When TiHf2NbO8 [C2/m, monoclinic] is calculated with PBE, the cell volume (Z = 2) is 292.1 Å³ and the volume per atom is 12.17 Å³.
When TiW2C2 [Immm, orthorhombic] is calculated with optB86b-vdW, the cell volume (10 atoms) is 117.3 Å³.
We ran r2SCAN on Ta3NiGe2Si2 [Pmm2, orthorhombic] and found that its cell volume is 123.6 Å³, its number of formula units Z is 1 and its volume per atom is 15.45 Å³.
We ran PBEsol on HgGa4P4S [R3m, rhombohedral] and found that its cell volume (hexagonal axes) is 628.3 Å³, its number of formula units Z is 3 and its volume per atom is 20.94 Å³.